Calculated properties

- O10 P2 Tl2 U1 (P1̄, triclinic): r2SCAN meta-GGA ΔE_f -2.26 eV per atom
- Cr1 Na3 O4 (I4̄2m, tetragonal): DFT (PBEsol) ΔE_f -1.86 eV per atom
- Ga1 Nb4 Ni1 (P4/mcc, tetragonal): r2SCAN meta-GGA ΔE_f -0.24 eV per atom
- Al1 Ga4 Ni1 (I4/mcm, tetragonal): r2SCAN meta-GGA ΔE_f -0.19 eV per atom
- As1 Ca1 Mg1 Sb1 Sr1 (Cmc2₁, orthorhombic): DFT-LDA (remark: doubtful: it includes the strain energy of another functional's geometry) ΔE_f -1.04 eV per atom
- Cl1 O2 Ra1 Sb1 (Cmcm, orthorhombic): r2SCAN meta-GGA ΔE_f -2.27 eV per atom
- LaLuO3 (R-3): HSE06 hybrid DFT ΔE_f -3.56 eV per atom
- O2 Si1 (I4₁/amd, tetragonal), input structure in space group I41/amd: r2SCAN+D3(BJ)-ATM ΔE_f -2.98 eV per atom; vs experiment: O2 Si1 (alpha, P3121): formation enthalpy = -910.94 kJ/mol (298 K)
- Sc6 Se5 (C2/m, monoclinic): r2SCAN meta-GGA ΔE_f -1.61 eV per atom
- C1 Ga6 Ta10 (P3̄1m, trigonal): r2SCAN meta-GGA ΔE_f -0.43 eV per atom
- Ba1 Hf1 S1 Se2 (P4/mmm, tetragonal): r2SCAN+rVV10 ΔE_f -1.95 eV per atom
- As1 Ca1 Sn1 (P4/nmm, tetragonal): r2SCAN+rVV10 ΔE_f -0.88 eV per atom
- Co1 Lu1 Si1 (P4/nmm, tetragonal): HSE06 hybrid DFT ΔE_f -0.65 eV per atom
- Au1 W5 (Cmmm, orthorhombic): PET-MAD-S 1.6 (machine-learned potential) ΔE_f 0.30 eV per atom
- SrAg2GaSn (I4mm): r2SCAN meta-GGA ΔE_f -0.36 eV per atom
- Au2 Br1 I6 (P1̄, triclinic): r2SCAN+rVV10 ΔE_f -0.01 eV per atom
- As2 Mn1 Ni1 (Pmn2₁, orthorhombic): r2SCAN meta-GGA ΔE_f -0.32 eV per atom
- C₆H₈B₂Te₄ (P1̄, triclinic): DFT-LDA (remark: doubtful: it includes the strain energy of another functional's geometry) ΔE_f 0.16 eV per atom
- Ba3 O6 Y2 (Pbam, orthorhombic): r2SCAN meta-GGA ΔE_f -3.19 eV per atom
- C₁₃H₁₈BrNO₂ (P2₁, monoclinic): r2SCAN+rVV10 ΔE_f -0.25 eV per atom
- TiPd5Sn (P4/mmm): r2SCAN meta-GGA ΔE_f -0.57 eV per atom
- beta-K2SO4-type Tl₂SeO₄: r2SCAN meta-GGA ΔE_f -0.91 eV per atom; vs experiment: formation enthalpy = -635.8 kJ/mol, or -0.9414 eV/atom (298.15 K, solubility measurements)
- Ag1 Cu2 I4 (P4̄2m, tetragonal): PET-MAD-S 1.6 (machine-learned potential) ΔE_f -0.38 eV per atom
- Pd2 Rh1 Te6 (C2/m, monoclinic): r2SCAN+rVV10 ΔE_f -0.38 eV per atom
- Pt1 Se2 (Pnma, orthorhombic): r2SCAN meta-GGA ΔE_f -0.37 eV per atom
- Fe1 Li2 S5 Y2 (P2₁/m, monoclinic): r2SCAN meta-GGA ΔE_f -1.77 eV per atom
- Br9 Cs3 Sb2 (P3̄m1, trigonal): RPBE ΔE_f -1.21 eV per atom
- Pt9 Ta1 Ti2 (P4/mmm, tetragonal): r2SCAN meta-GGA ΔE_f -0.82 eV per atom
- Ge1 Nb3 Ta2 (R3̄m, rhombohedral): r2SCAN meta-GGA ΔE_f -0.03 eV per atom
- D022 NbAl₃: MS2 ΔE_f -0.44 eV per atom
- Al5 Zn1 (P4/mmm, tetragonal): vdW-DF3-opt2 ΔE_f 0.01 eV per atom
- ordered Cd₀.₅Hg₀.₅GeP₁.₅As₀.₅ (P1, triclinic): MS-B86bl (remark: doubtful: it includes the strain energy of another functional's geometry) ΔE_f -0.03 eV per atom